DFT results

Task: estimate the r2SCAN+rVV10 result for ZrHg2 intermetallic (I4/mmm).
Answer: magnetic moment per formula unit 0.00 μB

Task: estimate the r2SCAN+rVV10 result for NaSbTe2 (R-3m).
Answer: total spin moment 0.00 μB per formula unit

Q: What does HSEsol give for the scandium gold antimonide Sc3Au3Sb4 (I-43d)?
A: The magnetic moment is 0.00 μB/formula unit.

Q: What does DFT-r2SCAN give for dilithium cyanamide (I4/mmm)?
A: The total magnetic moment is 0.00 μB/formula unit.